DFT results

1. TlFe(CO3)(TeO3) (space group P1): r²SCAN+U+rVV10 density 5.38 g/cm³, energy above competing phases 67 meV/atom
2. barium lead chromium oxide BaPbCr2O8 (space group C2/m): r2SCAN electrons per atom (filled shells, Ba 5p) 5.9, band centre from the valence band top (filled shells, Ba 5p) -10.49 eV, electrons per atom (filled shells, Pb 6s) 1.8, band centre from the valence band top (filled shells, Pb 6s) -4.84 eV, electrons per atom (filled shells, Pb 6p) 0.7, band centre from the valence band top (filled shells, Pb 6p) -3.51 eV
3. Sc6Te2Se (space group C2/m): r2SCAN formation energy -1.0 eV/atom
4. titanium tin oxide TiSn2O4 (space group P42/mbc), gap: HSE06, wavelength: 248, period: 100, width: 30, height: 150: r²SCAN with the gap of HSE06, with independent particles film's refractive index n at 248 nm 2.51, film's extinction coefficient k at 248 nm 1.22
5. Rb2H2P2O6·2H2O (space group P21/c): r2SCAN energy above hull 56 meV/atom, cohesive energy 4.19 eV/atom, density 2.68 g/cm³
6. CaScCu2Pb2 (space group P-3m1), +0.5% biaxial strain in the (0001) plane: r2SCAN (remark: without LO-TO splitting) highest zone-center phonon frequency 204 cm-1
7. GdTlS2 (space group R-3m): TASK largest spin moment on one atom 6.765 μB
8. intermetallic Er4NiGa12 (space group Im-3m): r2SCAN wavelength (dip in reflectance) 700 nm, reflectance (dip in reflectance) 63 %
9. NaCl-type neodymium(III) nitride: HSE06 undoped conductivity over relaxation time (300 K) 5.8e-05 ×10¹⁸ per Ω m s, undoped conductivity over relaxation time (600 K) 0.045 ×10¹⁸ per Ω m s, undoped conductivity over relaxation time (900 K) 0.56 ×10¹⁸ per Ω m s
10. IrRhCdIn (space group F-43m): PBEsol formation energy -0.1 eV/atom
11. Sc4AsSb2Bi (space group P2/m): PET-OMAD-S (machine-learned potential) bulk modulus 73 GPa
12. CuAlTeS (space group I212121): r2SCAN energy above hull 71 meV/atom, cohesive energy 3.80 eV/atom, density 4.60 g/cm³, formation energy with spin-orbit coupling -0.621 eV/atom
13. Sb2CNH3F14 (space group P21/m), 121Sb Mössbauer effect: r²SCAN+rVV10 mean isomer shift against InSb 9.72 mm/s
14. Ga2Te5 (space group Cmc21): Boltzmann equation in r²SCAN+rVV10 share of the lattice thermal conductivity that is tunnelling between modes at 300 K by the Boltzmann equation in r2SCAN 2.65 %, ratio of the best direction's lattice thermal conductivity to the worst's at 300 K by the Boltzmann equation in r2SCAN 7.93, lattice thermal conductivity in its worst direction at 300 K by the Boltzmann equation in r2SCAN 0.75 W/(m K), mean width of the phonons, as a share of their frequency, at 300 K by the Boltzmann equation in r2SCAN 1.43 %, mean lattice thermal conductivity at 300 K by the Boltzmann equation in r2SCAN 2.70 W/(m K)
15. Na2CoGeO4 (space group Pmn21), 300 K: r²SCAN+U cubic forces at classical thermal displacements percent of harmonic 18, four phonon percent of heat carrying phonons scattering 8, tunnelling percent of conductivity 3
16. NaCaLaH6 (space group P3), at 300 K: r2SCAN lattice thermal conductivity 2.1 W/(m K), isotopically pure lattice thermal conductivity 2.1 W/(m K), lattice thermal conductivity in 100 nm grains 1.9 W/(m K), lattice thermal diffusivity 1.2 mm²/s, isochoric heat capacity 1.74 MJ/(m³ K), heat capacity weighted anharmonic linewidth percent of frequency 6.5